First-principles data

We ran r2SCAN + spin-orbit coupling on holes in C$_{6}$H$_{12}$Li$_{2}$O$_{12}$S$_{2}$ (P$\bar{1}$) (remark: The holes are so heavy that they may hop rather than move in bands, which the calculation assumes) and found that its Seebeck coefficient at 900 K (doping 1e+18 per cm³) is 759 μV/K, its Seebeck coefficient at 900 K (doping 1e+19 per cm³) is 561 μV/K, its Seebeck coefficient at 900 K (doping 1e+20 per cm³) is 361 μV/K and its Seebeck coefficient at 900 K (doping 1e+21 per cm³) is 150 μV/K. We ran HSE06 + spin-orbit coupling on holes in LiYGa4 (P-6m2) and found that its Seebeck coefficient at 900 K (doping 1e+18 per cm³) is -33 μV/K, its Seebeck coefficient at 900 K (doping 1e+19 per cm³) is -32 μV/K, its Seebeck coefficient at 900 K (doping 1e+20 per cm³) is -25 μV/K and its Seebeck coefficient at 900 K (doping 1e+21 per cm³) is 40 μV/K. When holes in YMgGa intermetallic (P$\bar{6}$2m) is calculated with HSE06 + spin-orbit coupling, the Seebeck coefficient at 900 K (doping 1e+18 per cm³) is -27 μV/K, the Seebeck coefficient at 900 K (doping 1e+19 per cm³) is -27 μV/K, the Seebeck coefficient at 900 K (doping 1e+20 per cm³) is -22 μV/K and the Seebeck coefficient at 900 K (doping 1e+21 per cm³) is 45 μV/K. We ran r2SCAN + spin-orbit coupling on holes in mercury zinc telluride (HgZn$_{2}$Te$_{3}$) (Cc) (remark: The undoped crystal's own electrons and holes change the coefficient by 10 μV/K or more up to 10¹⁸ per cm³ at 900 K, and the second set's often at heavier doping and lower temperature too. Those values hang on the gap, and on giving electrons and holes the same relaxation time. r2SCAN usually makes a gap too narrow. HSE06 gives these bands a gap of 1.14 eV) and found that its Seebeck coefficient at 900 K (doping 1e+18 per cm³) is 489 μV/K, its Seebeck coefficient at 900 K (doping 1e+19 per cm³) is 403 μV/K, its Seebeck coefficient at 900 K (doping 1e+20 per cm³) is 216 μV/K and its Seebeck coefficient at 900 K (doping 1e+21 per cm³) is 76 μV/K. We ran HSE06 + spin-orbit coupling on electrons as charge carriers in ordered Ba$_{0.5}$Sr$_{0.5}$CrO$_{4}$ (R$\bar{3}$) (remark: The electrons are so heavy that they may hop rather than move in bands, which the calculation assumes) and found that its Seebeck coefficient at 900 K (doping 1e+18 per cm³) is -898 μV/K, its Seebeck coefficient at 900 K (doping 1e+19 per cm³) is -699 μV/K, its Seebeck coefficient at 900 K (doping 1e+20 per cm³) is -501 μV/K and its Seebeck coefficient at 900 K (doping 1e+21 per cm³) is -302 μV/K. We ran r2SCAN + spin-orbit coupling on holes in barium tin oxide (Ba$_{3}$Sn$_{2}$O$_{7}$) (Cmmm) and found that its Seebeck coefficient at 900 K (doping 1e+18 per cm³) is 855 μV/K, its Seebeck coefficient at 900 K (doping 1e+19 per cm³) is 657 μV/K, its Seebeck coefficient at 900 K (doping 1e+20 per cm³) is 459 μV/K and its Seebeck coefficient at 900 K (doping 1e+21 per cm³) is 267 μV/K. We ran r2SCAN + spin-orbit coupling on electrons as charge carriers in thallium copper tantalum sulfide (TlCu$_{2}$TaS$_{4}$) (Ama2) and found that its Seebeck coefficient at 900 K (doping 1e+18 per cm³) is -734 μV/K, its Seebeck coefficient at 900 K (doping 1e+19 per cm³) is -536 μV/K, its Seebeck coefficient at 900 K (doping 1e+20 per cm³) is -339 μV/K and its Seebeck coefficient at 900 K (doping 1e+21 per cm³) is -150 μV/K. When holes in Zn$_{3}$GeF$_{8}$ (Cm) is calculated with r2SCAN + spin-orbit coupling, the Seebeck coefficient at 900 K (doping 1e+18 per cm³) is 761 μV/K, the Seebeck coefficient at 900 K (doping 1e+19 per cm³) is 563 μV/K, the Seebeck coefficient at 900 K (doping 1e+20 per cm³) is 364 μV/K and the Seebeck coefficient at 900 K (doping 1e+21 per cm³) is 164 μV/K. When electrons as charge carriers in CsClO$_{4}$ (Pnma) is calculated with r2SCAN + spin-orbit coupling, the Seebeck coefficient at 900 K (doping 1e+18 per cm³) is -560 μV/K, the Seebeck coefficient at 900 K (doping 1e+19 per cm³) is -363 μV/K and the Seebeck coefficient at 900 K (doping 1e+20 per cm³) is -177 μV/K. We ran r2SCAN + spin-orbit coupling on holes in BN (Fmm2) and found that its Seebeck coefficient at 900 K (doping 1e+18 per cm³) is 721 μV/K, its Seebeck coefficient at 900 K (doping 1e+19 per cm³) is 523 μV/K, its Seebeck coefficient at 900 K (doping 1e+20 per cm³) is 328 μV/K and its Seebeck coefficient at 900 K (doping 1e+21 per cm³) is 158 μV/K. We ran HSE06 + spin-orbit coupling on holes in melilite-type Sr$_{2}$MgSi$_{2}$O$_{7}$ and found that its Seebeck coefficient at 900 K (doping 1e+18 per cm³) is 850 μV/K, its Seebeck coefficient at 900 K (doping 1e+19 per cm³) is 651 μV/K, its Seebeck coefficient at 900 K (doping 1e+20 per cm³) is 453 μV/K and its Seebeck coefficient at 900 K (doping 1e+21 per cm³) is 254 μV/K. When electrons as charge carriers in lanthanum vanadium oxide (LaV$_{3}$O$_{9}$) (P2$_{1}$/m) is calculated with HSE06 + spin-orbit coupling, the Seebeck coefficient at 900 K (doping 1e+18 per cm³) is -809 μV/K, the Seebeck coefficient at 900 K (doping 1e+19 per cm³) is -610 μV/K, the Seebeck coefficient at 900 K (doping 1e+20 per cm³) is -412 μV/K and the Seebeck coefficient at 900 K (doping 1e+21 per cm³) is -213 μV/K. When electrons in Ag2HgSiS4 (Pmn21) is calculated with r2SCAN + spin-orbit coupling, the Seebeck coefficient at 900 K (doping 1e+18 per cm³) is -441 μV/K, the Seebeck coefficient at 900 K (doping 1e+19 per cm³) is -256 μV/K and the Seebeck coefficient at 900 K (doping 1e+20 per cm³) is -105 μV/K. When holes in Rb2O2 (Immm) is calculated with r2SCAN + spin-orbit coupling, the Seebeck coefficient at 900 K (doping 1e+18 per cm³) is 789 μV/K, the Seebeck coefficient at 900 K (doping 1e+19 per cm³) is 591 μV/K, the Seebeck coefficient at 900 K (doping 1e+20 per cm³) is 394 μV/K and the Seebeck coefficient at 900 K (doping 1e+21 per cm³) is 206 μV/K. We ran HSE06 + spin-orbit coupling on holes in LaCuSi (P63/mmc) and found that its Seebeck coefficient at 900 K (doping 1e+18 per cm³) is -31 μV/K, its Seebeck coefficient at 900 K (doping 1e+19 per cm³) is -31 μV/K and its Seebeck coefficient at 900 K (doping 1e+20 per cm³) is -30 μV/K. When holes in Ag$_{6}$GeO$_{4}$(SO$_{4}$) (I4$_{1}$/amd) is calculated with HSE06 + spin-orbit coupling, the Seebeck coefficient at 900 K (doping 1e+18 per cm³) is 22 μV/K, the Seebeck coefficient at 900 K (doping 1e+19 per cm³) is 440 μV/K, the Seebeck coefficient at 900 K (doping 1e+20 per cm³) is 269 μV/K and the Seebeck coefficient at 900 K (doping 1e+21 per cm³) is 90 μV/K. When electrons as charge carriers in sodium platinum fluoride (Na$_{2}$PtF$_{6}$) (P321) is calculated with r2SCAN + spin-orbit coupling (remark: The electrons are so heavy that they may hop rather than move in bands, which the calculation assumes), the Seebeck coefficient at 900 K (doping 1e+18 per cm³) is -885 μV/K, the Seebeck coefficient at 900 K (doping 1e+19 per cm³) is -686 μV/K, the Seebeck coefficient at 900 K (doping 1e+20 per cm³) is -488 μV/K and the Seebeck coefficient at 900 K (doping 1e+21 per cm³) is -287 μV/K. When electrons in MgHgS2 (R3m) is calculated with r2SCAN + spin-orbit coupling, the Seebeck coefficient at 900 K (doping 1e+18 per cm³) is -403 μV/K, the Seebeck coefficient at 900 K (doping 1e+19 per cm³) is -215 μV/K and the Seebeck coefficient at 900 K (doping 1e+20 per cm³) is -79 μV/K. We ran HSE06 + spin-orbit coupling on holes in C40 CrSi$_{2}$ (P6$_{2}$22) and found that its Seebeck coefficient at 900 K (doping 1e+18 per cm³) is 760 μV/K, its Seebeck coefficient at 900 K (doping 1e+19 per cm³) is 585 μV/K, its Seebeck coefficient at 900 K (doping 1e+20 per cm³) is 388 μV/K and its Seebeck coefficient at 900 K (doping 1e+21 per cm³) is 202 μV/K. When electrons as charge carriers in beta-TaON is calculated with r2SCAN + spin-orbit coupling, the Seebeck coefficient at 900 K (doping 1e+18 per cm³) is -681 μV/K, the Seebeck coefficient at 900 K (doping 1e+19 per cm³) is -484 μV/K, the Seebeck coefficient at 900 K (doping 1e+20 per cm³) is -294 μV/K and the Seebeck coefficient at 900 K (doping 1e+21 per cm³) is -150 μV/K. When electrons as charge carriers in Cu$_{2}$GaBSe$_{4}$ (I$\bar{4}$) is calculated with HSE06 + spin-orbit coupling, the Seebeck coefficient at 900 K (doping 1e+18 per cm³) is -462 μV/K, the Seebeck coefficient at 900 K (doping 1e+19 per cm³) is -278 μV/K and the Seebeck coefficient at 900 K (doping 1e+20 per cm³) is -159 μV/K. When holes in ordered Na$_{0.25}$Li$_{0.75}$NH$_{2}$ (I$\bar{4}$) is calculated with r2SCAN + spin-orbit coupling (remark: The holes are so heavy that they may hop rather than move in bands, which the calculation assumes), the Seebeck coefficient at 900 K (doping 1e+18 per cm³) is 883 μV/K, the Seebeck coefficient at 900 K (doping 1e+19 per cm³) is 684 μV/K, the Seebeck coefficient at 900 K (doping 1e+20 per cm³) is 486 μV/K and the Seebeck coefficient at 900 K (doping 1e+21 per cm³) is 286 μV/K. When electrons as charge carriers in ordered BaZr$_{0.5}$Ti$_{0.5}$N$_{2}$ (P4mm) is calculated with r2SCAN + spin-orbit coupling (remark: The undoped crystal's own electrons and holes change the coefficient by 10 μV/K or more up to 10¹⁸ per cm³ at 900 K, and the second set's often at heavier doping and lower temperature too. Those values hang on the gap, and on giving electrons and holes the same relaxation time. r2SCAN usually makes a gap too narrow. HSE06 gives these bands a gap of 1.86 eV), the Seebeck coefficient at 900 K (doping 1e+18 per cm³) is -548 μV/K, the Seebeck coefficient at 900 K (doping 1e+19 per cm³) is -362 μV/K and the Seebeck coefficient at 900 K (doping 1e+20 per cm³) is -166 μV/K. We ran HSE06 + spin-orbit coupling on holes in zinc beryllium telluride (ZnBeTe$_{2}$) (P$\bar{4}$m2) and found that its Seebeck coefficient at 900 K (doping 1e+18 per cm³) is 596 μV/K, its Seebeck coefficient at 900 K (doping 1e+19 per cm³) is 400 μV/K, its Seebeck coefficient at 900 K (doping 1e+20 per cm³) is 218 μV/K and its Seebeck coefficient at 900 K (doping 1e+21 per cm³) is 83 μV/K.